Compound	Space group	Functional	Result
AsPRuSi	Pmc2_1	DFT-PBEsol	cell volume 511.7 Å³; number of formula units Z 8
ZrTaSi4	F222	DFT-PBEsol	cell volume 364.3 Å³; number of formula units Z 4; volume per atom 15.18 Å³
Ga3IrY2	Pmc2_1	r²SCAN+rVV10	cell volume (12 atoms) 231.6 Å³; volume per atom 19.30 Å³
Co2NiPt	Pmma	DFT-PBEsol	cell volume (8 atoms) 93.22 Å³; volume per atom 11.65 Å³
Ga2Hf3NiZn3	P-62m	DFT-r2SCAN	cell volume 144.1 Å³; number of atoms in the cell 9; volume per atom 16.01 Å³
La2Ti2O7	Cmc21	PET-MAD-S 1.6 (machine-learned potential)	cell volume 556.6 Å³; number of atoms in the cell 44
Hg2P4PbSn	I-4	DFT-r2SCAN	cell volume (16 atoms) 419.8 Å³
Co2FeNi2Pt5	P4/mmm	DFT-PBEsol	cell volume (Z = 1) 130.1 Å³
AlCuGa2Ir2Zr3	Amm2	DFT-r2SCAN	cell volume 304.7 Å³; number of atoms in the cell 18
AlFrO4Si	F-43m	DFT-HSE06	cell volume 474.3 Å³; number of atoms in the cell 28
Hg2In3S12ScSn2	Imm2	r²SCAN+rVV10	cell volume (80 atoms) 1883 Å³; volume per atom 23.54 Å³
Sc3CoIn	P63/mmc	DFT-PBEsol	cell volume 203.3 Å³; number of formula units Z 2
YAl3N4	Pmm2	DFT-PBEsol	cell volume (Z = 1) 95.87 Å³; volume per atom 11.98 Å³
LiPRhSc	F-43m	MS2	cell volume (Z = 4) 222.0 Å³; volume per atom 13.88 Å³
As2BiLa6Se3	C2/m	r²SCAN+rVV10	cell volume 718.1 Å³; number of formula units Z 2; volume per atom 29.92 Å³
BaGaLiP2	C2/m	PET-OMat-S (machine-learned potential)	cell volume (Z = 4) 451.5 Å³; volume per atom 22.57 Å³
Ag2Co7Cu	Amm2	DFT-PBEsol	cell volume (20 atoms) 238.9 Å³; volume per atom 11.95 Å³
Bi2Mg6Rh	P-62m	DFT-r2SCAN	cell volume 205.6 Å³; number of formula units Z 1
C8H26Al2N4	P-1	r²SCAN+rVV10	cell volume 325.7 Å³; number of formula units Z 1
Al3SbTe3	P21	r²SCAN+rVV10	cell volume 871.4 Å³; number of formula units Z 4
La12MgNi5	Immm	DFT-r2SCAN	cell volume (Z = 2) 1054 Å³; volume per atom 29.28 Å³
zinc-blende AlAs	F-43m	PBE+D3(BJ)	cell volume 182.2 Å³; number of formula units Z 4
pyrochlore Ho2O7V2	-	r²SCAN+rVV10	cell volume 982.1 Å³; number of formula units Z 8
B1 InN	-	DFT-r2SCAN	cell volume 101.4 Å³; number of formula units Z 4